DFT results

orthorhombic PtAl7 (Pmmm) by MACE-MPA-0 (machine-learned potential) => unit cell volume (8 atoms) 127.0 Å³
monoclinic HgMoO4 (C2/c) by r2SCAN+SOC => cell volume (24 atoms) 331.0 Å³
monoclinic Ga4SiO8 (C2/m) by MACE-MPA-0 (machine-learned potential) => cell volume 282.3 Å³, number of formula units Z 2
hexagonal InCu2Sb (P-6m2) by PET-MAD-S 1.6 (machine-learned potential) => unit-cell volume 74.84 Å³, number of formula units Z 1
cubic Ag (Fm-3m) by PBE => volume of the conventional unit cell (4 atoms) 71.24 Å³, volume per atom 17.81 Å³
tetragonal Sc2Pt2Ge (P4/mbm) by r²SCAN => cell volume (Z = 2) 181.6 Å³
Zr4NiBi2 (I4/mcm) by PBE => unit cell volume (Z = 4) 651.0 Å³
hexagonal AgHfZn4 (P6/mmm) by r2SCAN+D3(BJ)-ATM => unit-cell volume 94.37 Å³, number of formula units Z 1, volume per atom 15.73 Å³
tetragonal WCrO6 (P4/mmm) by MACE-MPA-0 (machine-learned potential) => volume of the unit cell (Z = 1) 109.2 Å³
CaYCuAl (F-43m) by PBEsol+SOC => cell volume V (16 atoms) 357.7 Å³
orthorhombic Ag2GeTe2O (Cmc21) by r²SCAN => unit cell volume (24 atoms) 630.1 Å³, volume per atom 26.25 Å³
monoclinic NiP2 (C2/c) by PBE0 => unit cell volume 176.0 Å³, number of formula units Z 4
Sc3B2NS (R3m) by r²SCAN => cell volume V (hexagonal axes) 261.2 Å³, number of formula units Z 3
anti-CdI2-type Ti2O (P-3m1) by PBEsol => volume of the unit cell (3 atoms) 35.67 Å³
monoclinic Bi2SeSI2 (Pm) by r2SCAN+rVV10 => unit cell volume (Z = 1) 211.9 Å³
Sc5Bi4Te (I4/m) by r²SCAN => unit cell volume 536.0 Å³, number of formula units Z 2, volume per atom 26.80 Å³
Ba4NpHf3O12 (Im-3m) by r²SCAN => unit cell volume (40 atoms) 610.8 Å³, volume per atom 15.27 Å³
SrCoSbO5 (C2/c) by r2SCAN+U => volume of the unit cell (Z = 4) 428.8 Å³
monoclinic CoNi4Al5 (C2/m) by PBEsol => unit cell volume 232.9 Å³, number of formula units Z 2
tetragonal Mg2AgInSe4 (I-42m) by LAK => unit cell volume 449.5 Å³, number of atoms in the cell 16, volume per atom 28.10 Å³
rock-salt PbSe by r²SCAN => unit cell volume (Z = 4) 235.9 Å³
monoclinic Rb5Li6B11O22 (C2) by PBE0 => cell volume 1101 Å³, number of formula units Z 2
cubic CaAg3 (Pm-3m) by PBE => cell volume V (Z = 1) 85.19 Å³
monoclinic PbSnSeTe (C2/m) by LDA => unit cell volume (16 atoms) 458.6 Å³